Calculated properties

According to r2SCAN, Ba4Cr2TaS9 in P321 has an electron density-of-states effective mass of 3.7 mₑ, a N_c at 300 K of 1.8e+20 cm⁻³, a gap to the next-higher conduction band in the same spin channel of 0.00 eV, an E_CBM(opposite spin) − E_CBM of 0.04 eV, a hole mass of 1.2 mₑ and a hole DOS mass m_dh of 3.6 mₑ.

At the r2SCAN level, Tl2MoO2F4 in Ama2 shows an electron density-of-states effective mass of 6.2 mₑ, a N_c at 300 K of 3.9e+20 cm⁻³, a ΔE to next CB of 0.02 eV, a hole mass of 2.2 mₑ, a hole DOS mass m_dh of 6.9 mₑ and an effective DOS N_v (T = 300 K) of 4.6e+20 cm⁻³.

At the r²SCAN+U level, Sr2PbMnO6 in P21/c shows an electron density-of-states effective mass of 0.62 mₑ, a N_c at 300 K of 1.2e+19 cm⁻³, a gap to the next-higher conduction band in the same spin channel of 0.00 eV, an E_CBM(opposite spin) − E_CBM of 0.75 eV, a hole mass of 4.6 mₑ and a hole DOS mass m_dh of 7.5 mₑ.

According to r2SCAN, Na5Hf2F13 in C2/m has an electron density-of-states effective mass of 0.66 mₑ, a N_c at 300 K of 1.4e+19 cm⁻³, a ΔE to next CB of 0.12 eV, a hole mass of 6.3 mₑ, a hole DOS mass m_dh of 15 mₑ and an effective DOS N_v (T = 300 K) of 1.5e+21 cm⁻³.

At the r2SCAN level, Na3InAs2 in P21/c shows an electron density-of-states effective mass of 0.10 mₑ, a N_c at 300 K of 8e+17 cm⁻³, a ΔE to next CB of 0.71 eV, a hole mass of 0.59 mₑ, a hole DOS mass m_dh of 0.95 mₑ and an effective DOS N_v (T = 300 K) of 2.3e+19 cm⁻³.

At the r²SCAN+rVV10 level, RbTlS2 in I4/mcm shows an electron density-of-states effective mass of 0.49 mₑ, a N_c at 300 K of 8.7e+18 cm⁻³, a ΔE to next CB of 0.89 eV, a hole mass of 1.4 mₑ, a hole DOS mass m_dh of 3.0 mₑ and an effective DOS N_v (T = 300 K) of 1.3e+20 cm⁻³.

At the r²SCAN+rVV10 level, Gd(OH)2Br in P21/m shows an electron density-of-states effective mass of 48 mₑ, a N_c at 300 K of 8.4e+21 cm⁻³, a gap to the next-higher conduction band in the same spin channel of 0.00 eV, a hole mass of 1.4 mₑ, a hole DOS mass m_dh of 2.3 mₑ and an effective DOS N_v (T = 300 K) of 8.7e+19 cm⁻³.

At the r²SCAN+rVV10 level, K3NaMg2Cl8 in P-3m1 shows an electron density-of-states effective mass of 0.45 mₑ, a N_c at 300 K of 7.5e+18 cm⁻³, a ΔE to next CB of 1.95 eV, a hole mass of 3.9 mₑ, a hole DOS mass m_dh of 5.4 mₑ and an effective DOS N_v (T = 300 K) of 3.2e+20 cm⁻³.